{"formula": "MnFe2SiO6", "sg": "No. 2", "xc": "GGA-PBE", "cell volume per atom [Å³ per atom]": 10.9}
{"formula": "Ce3Tl", "sg": "Pm-3m", "xc": "GGA-PBEsol", "cell volume per atom [Å³ per atom]": 26.1}